First-principles data

crystal & space group & system & method & remark & result \\
\hline
CsP7 & No. 57 & - & r2SCAN+rVV10 & - & hole eff. mass (c direction) 0.44 m_0; hole eff. mass (b direction) 1.1 m_0; hole effective mass along a 2.6 m_0 \\
SnTe3 & No. 129 & input structure in space group P4/nmm & SevenNet-0 (machine-learned potential) & doubtful: it includes the strain energy of another functional's geometry & E_f -0.14 eV/atom \\
Y2CrMnSi2C & Cm & - & r2SCAN with spin–orbit coupling & - & Cr orbital moment for magnetization along the b axis -0.020 μB \\
La3Cu4Al4 & No. 217 & - & DFT (r2SCAN) & metallic, and in good metals electrons carry most of the heat & K/G 2.52; P-wave velocity V_P 4.53 km/s; transverse elastic wave velocity v_t 2.31 km/s; mean sound velocity v_m 2.59 km/s; Debye temperature (Θ_D) 280 K; minimum lattice thermal conductivity 0.67 W/(m K) \\
PdCr2O6 & No. 58 & - & r2SCAN+U & - & C11 179 GPa; C12 94.4 GPa; C13 145 GPa; C22 372 GPa; C23 117 GPa; C33 366 GPa \\
Ba2BiInSe5 & No. 36 & - & RPBE & - & E_f -1.18 eV/atom \\
ZnGa2GeN4 & I-42m & Mg on Ga's site & r2SCAN with HSE06 band edges & further charges may be stable & (0/-) level relative to the valence band maximum 0.35 eV; (0/-) level's depth below the conduction band minimum 2.64 eV \\
Ti2MoGa2 & No. 12 & - & DFT (PBEsol) & - & isotropic aggregate V_P 5.570 km/s; v_t (polycrystal) 2.893 km/s; Debye characteristic temperature from elastic data 388.4 K \\
Hf3ZrPt4 & Pm & - & DFT (r2SCAN) & - & modulus of rigidity 56.7 GPa; E 155 GPa; Poisson's ratio (μ) 0.36; ρ 15.6 g/cc; bulk modulus (K) 184 GPa; universal elastic anisotropy index 0.70 \\
Ti3FePd2Al3 & P-62m & - & DFT (r2SCAN) & - & incompressibility 141 GPa \\
P-3m1 CaMg2N2(10-11) on I-42d ZnCN2(110) & - & - & r2SCAN+rVV10 with HSE06 band edges & - & valence band offset ΔE_v (positive if lower in ZnCN2) 1.67 eV; conduction band offset ΔE_c (positive if lower in ZnCN2) 0.06 eV \\
Ca2PoF2 & No. 139 & - & DFT (r2SCAN) & - & electron DOS mass m_de 2.5 m_0; effective density of states for electrons at room temperature 9.8e+19 per cm³; spacing of the two lowest CBs 1.56 eV; effective hole mass 0.44 m_0; m_h* (DOS) 3.7 m_0; effective density of states in the valence band at room temperature 1.8e+20 per cm³ \\